Computed values

TlHgCl3 (#62) | r2SCAN+D3 (remark: D3 may have made this false) | heat of formation -1.02 eV/atom
UFe4Al8 (#139) | r2SCAN | heat of formation -0.31 eV/atom